Simulation summary

BaMgBO3F [P-6] | SevenNet-l3i5 (machine-learned potential) | unit cell volume (Z = 1) 98.03 Å³
Ca2AuGa3Al4 [P-4m2] | r2SCAN | cell volume (Z = 1) 198.4 Å³
rhombohedral RuBr₃ [R-3] | r2SCAN+rVV10 | volume of the unit cell (hexagonal axes, Z = 6) 630.5 Å³
orthorhombic BaSrFeO₄ [Aea2] | r2SCAN+U | conventional cell volume (Z = 4) 398.7 Å³
tetragonal LiIn₂AsS₂ [I-4m2] | r2SCAN | unit cell volume 294.8 Å³ | number of formula units Z 2
trigonal PtNi₂ [P-3m1] | PET-OMat-S (machine-learned potential) | volume of the conventional unit cell (Z = 1) 38.13 Å³
tetragonal ordered Ti₀.₂₅Hf₀.₇₅ [P4/mmm] | vdW-DF3-opt1 | cell volume V (4 atoms) 80.51 Å³
monoclinic SnGe₃Si₁₂ [Cm] | PET-MAD-S 1.6 (machine-learned potential) | unit-cell volume 685.4 Å³ | number of formula units Z 2
MgSnO3 [Cm] | PBEsol | unit cell volume 222.5 Å³ | number of atoms in the cell 20
hexagonal BaNiAs [P6₃/mmc] | r2SCAN | volume of the conventional unit cell (Z = 2) 143.6 Å³
Cd4SSe2Te [P4mm] | optB88-vdW | unit cell volume 200.9 Å³ | number of formula units Z 1
antifluorite Na₂O | LDA | unit cell volume 157.9 Å³ | number of formula units Z 4 | volume per atom 13.16 Å³
tetragonal Sc₂TiPtN [P4/mmm] | r2SCAN | cell volume 77.12 Å³ | number of formula units Z 1
rhombohedral LaIr₃ [R-3m] | vdW-DF2 | conventional cell volume (hexagonal axes) 739.4 Å³ | number of formula units Z 9
YZn2Ga2 [I4/mmm] | PBEsol | conventional cell volume (Z = 2) 175.5 Å³
trigonal Pb₂Bi₂Se₅ [P-3m1] | r2SCAN+rVV10 | unit cell volume (9 atoms) 260.6 Å³ | volume per atom 28.96 Å³